{"compound": "cubic In2O3", "system": "magnesium-for-indium substitution adjacent to an aluminum-for-indium substitution", "method": "PBE0", "remark": "the host may rearrange around Al_In–Mg_In(+1); the host may rearrange around Al_In–Mg_In(+2)", "(+2/+1) CTL above the VBM [eV]": 0.63}
{"compound": "Nb5TaZr2S12", "space_group": "P1", "method": "PBEsol", "min. optical phonon freq. at Γ (imag. as negative) [cm-1]": 88.44}
{"compound": "PdMn4V5", "space_group": "P4/mmm", "method": "r²SCAN", "net magnetization [T]": 0.096, "electron spin polarisation at εF [%]": 24}
{"compound": "BaIrAsF", "space_group": "P4/nmm", "method": "r²SCAN", "partial DOS of Ba 5d states at EF per eV and Ba atom": 0.29, "partial DOS of Ir 5d states at EF per eV and Ir atom": 0.43, "partial DOS of As 4s states at EF per eV and As atom": 0.015, "partial DOS of As 4p states at EF per eV and As atom": 0.37, "partial DOS of F 2p states at EF per eV and F atom": 0.017}